Simulation summary

orthorhombic ZnGaSnSb3 (space group Imm2, No. 44) by r2SCAN meta-GGA => mean absorption cross section per unit volume of a small sphere in water at wavelengths from 400 to 700 nm 7.5 μm² per μm³